Compound; Space group; Case; Theory; Remark; Result
LiSrNiF₆; P3̄1c; -; r2SCAN+U; -; "average frequency weighted by the Li partial VDOS 346 cm^-1; average frequency weighted by the Sr partial VDOS 133 cm^-1; average frequency weighted by the Ni partial VDOS 291 cm^-1; average frequency weighted by the F partial VDOS 277 cm^-1"
Mg₃Pd; P6₃cm; neutral V_Pd, 24-atom simulation cell; DFT-PBEsol; -; electronic density of states near the Fermi level (within about 0.4 eV) 0.425 states/eV per atom
MgO(100)/tetragonal GeO₂(100); -; -; r2SCAN+rVV10 with HSE06 band edges; -; "valence band discontinuity ΔEv (positive if higher in MgO) 0.263 eV; conduction band discontinuity ΔEc (positive if higher in MgO) 3.21 eV"
Be₂Sn₂As₃P; C2; Sn_Be; DFT-HSE06; further charges may be stable; "(0/+2) thermodynamic transition level above the valence band edge 1.25 eV; (0/+2) thermodynamic transition level below the conduction band edge 0.11 eV"
Ru2Ge3; Pbcn; In on Ge's site, site 8d at 0.13 0.4 0.4; DFT-HSE06; -; "(−1/0) thermodynamic transition level above the valence band edge 0.00 eV; (−1/0) thermodynamic transition level below the conduction band edge 0.87 eV"
TaCu₃; Fm3̄m; -; DFT-r2SCAN; -; heat of formation 0.11 eV atom⁻¹
PbFe(BO3)2; R-3; -; r2SCAN+U; -; density of states at the Fermi level with spin-orbit coupling 0.06 per eV per atom
WTi2Mo2C5; R3m; -1.2% biaxial strain in the (0001) plane; DFT-r2SCAN; -; εzz (z normal to the (0001) plane) 0.980 %